With r2SCAN+rVV10, we obtain for C₁₄H₁₂CuN₆O₂S₂ [No. 2] a magnitude of the O quadrupole coupling constant of 6.38 MHz, a frequency of the uppermost O NQR line of 1.70 MHz, a main component Vzz of the EFG tensor at S of 20.9 ×10²¹ V/m², an EFG asymmetry parameter η at the S site of 0.09, a magnitude of the S quadrupole coupling constant of 35.1 MHz and a frequency of the uppermost S NQR line of 17.6 MHz.
With r²SCAN, we obtain for SrCu₂ZnAl [No. 44] a magnitude of the Zn quadrupole coupling constant of 10.9 MHz, a frequency of the uppermost Zn NQR line of 3.26 MHz, a main component Vzz of the EFG tensor at Al of -1.18 ×10²¹ V/m², an EFG asymmetry parameter η at the Al site of 0.22, a magnitude of the Al quadrupole coupling constant of 4.19 MHz and a frequency of the uppermost Al NQR line of 1.24 MHz.
With r²SCAN, we obtain for LaPdCuAl₅ [No. 44] a magnitude of the Pd quadrupole coupling constant of 37.4 MHz, a frequency of the uppermost Pd NQR line of 10.4 MHz, a main component Vzz of the EFG tensor at Cu of -0.73 ×10²¹ V/m², an EFG asymmetry parameter η at the Cu site of 0.57, a magnitude of the Cu quadrupole coupling constant of 3.87 MHz and a frequency of the uppermost Cu NQR line of 2.04 MHz.
Calculations on Sr₂CeMnO₆ [No. 14] with r2SCAN+U yield a magnitude of the Mn quadrupole coupling constant of 1.22 MHz and a frequency of the uppermost Mn NQR line of 0.335 MHz.
Calculations on BiSbF₈ [No. 11] with r2SCAN+rVV10 yield a magnitude of the Sb quadrupole coupling constant of 50.9 MHz and a frequency of the uppermost Sb NQR line of 15.0 MHz.
With r²SCAN, we obtain for Hf₂NiAs [No. 11] a magnitude of the As quadrupole coupling constant of 15.5 MHz and a frequency of the uppermost As NQR line of 7.74 MHz.
Calculations on Zr2O(AsO4)2 [Cmce] with r²SCAN yield a magnitude of the As quadrupole coupling constant of 52.5 MHz and a frequency of the uppermost As NQR line of 27.2 MHz.
With r2SCAN+rVV10, we obtain for Sr₂NiIrGe₂ [No. 72] a magnitude of the Ni quadrupole coupling constant of 8.16 MHz, a frequency of the uppermost Ni NQR line of 4.13 MHz, a main component Vzz of the EFG tensor at Ge of 3.68 ×10²¹ V/m², an EFG asymmetry parameter η at the Ge site of 0.35, a magnitude of the Ge quadrupole coupling constant of 17.4 MHz and a frequency of the uppermost Ge NQR line of 2.88 MHz.